{"compound": "Ag2ZnAuF6", "space_group": "P-1", "method": "r2SCAN", "field gradient Vzz (Ag) [×10²¹ V/m²]": -8.48, "field gradient Vzz (Zn) [×10²¹ V/m²]": -6.57, "field gradient's asymmetry (Zn)": 0.20, "quadrupole coupling size (Zn) [MHz]": 19.4, "highest NQR line (Zn) [MHz]": 5.77}
{"compound": "BaNdInO4", "space_group": "P21/c", "method": "r2SCAN", "field gradient Vzz (Ba) [×10²¹ V/m²]": 10.4, "field gradient's asymmetry (Ba)": 0.57, "quadrupole coupling size (Ba) [MHz]": 59.2, "highest NQR line (Ba) [MHz]": 31.2, "field gradient Vzz (In) [×10²¹ V/m²]": -6.12, "field gradient's asymmetry (In)": 0.86}
{"compound": "Ir2NbMg", "space_group": "P4/mmm, #123", "method": "r2SCAN", "field gradient Vzz (Mg) [×10²¹ V/m²]": -0.15, "field gradient's asymmetry (Mg)": 0.00, "quadrupole coupling size (Mg) [MHz]": 0.722, "highest NQR line (Mg) [MHz]": 0.217, "field gradient Vzz (Nb) [×10²¹ V/m²]": -0.93, "field gradient's asymmetry (Nb)": 0.00}
{"compound": "V2BaO6", "space_group": "C2/m, #12", "method": "r2SCAN", "field gradient Vzz (Ba) [×10²¹ V/m²]": -20.9, "field gradient's asymmetry (Ba)": 0.51, "quadrupole coupling size (Ba) [MHz]": 119, "highest NQR line (Ba) [MHz]": 62.1, "field gradient Vzz (V) [×10²¹ V/m²]": -4.66, "field gradient's asymmetry (V)": 0.50}